Calculated properties

SnCeMg (I4/mmm) by PET-OMat-S (machine-learned potential) => unit cell volume 333.0 Å³, number of formula units Z 4
Pb2SSe (R-3m) by PBE => cell volume (hexagonal axes) 341.1 Å³, number of atoms in the cell 12